{"compound": "MgAuAgIn", "space_group": "F-43m", "method": "PBEsol", "volume of the conventional unit cell [Å³]": 292.0, "number of atoms in the cell": 16}
{"compound": "Ti3O5", "space_group": "C2/m", "method": "r2SCAN", "volume of the conventional unit cell [Å³]": 346.9, "number of formula units Z": 4}
{"compound": "GaAl3", "space_group": "Pm-3m", "method": "r2SCAN", "volume of the conventional unit cell [Å³]": 64.52, "number of formula units Z": 1}
{"compound": "InScN2", "space_group": "P-4m2", "method": "revPBE", "volume of the conventional unit cell [Å³]": 62.96, "number of formula units Z": 1}
{"compound": "ZnAlBTe4", "space_group": "I-4", "method": "HSE06", "volume of the conventional unit cell [Å³]": 396.9, "number of formula units Z": 2}
{"compound": "RuNiSi", "space_group": "F-43m", "method": "PET-OMat-S (machine-learned potential)", "volume of the conventional unit cell (Z = 4) [Å³]": 167.7}
{"compound": "InB3Sb4", "space_group": "Pmm2", "method": "PET-OMat-S (machine-learned potential)", "volume of the conventional unit cell [Å³]": 175.4, "number of formula units Z": 1}
{"compound": "NbAg3", "space_group": "Fm-3m", "method": "PBEsol", "volume of the conventional unit cell [Å³]": 268.4, "number of atoms in the cell": 16}